DFT results

cubic BaSrNiWO6 (No. 216), temperature: 300, mass of: Sr, mass: 137.3 | Boltzmann equation in r2SCAN+U, with Sr's mass set to 137.3 (remark: without scattering by spins) | lattice thermal conductivity along b at 300 K by the Boltzmann equation in r2SCAN+U, with one element's mass changed 1.95 W/(m K) | lattice thermal conductivity along c at 300 K by the Boltzmann equation in r2SCAN+U, with one element's mass changed 1.95 W/(m K)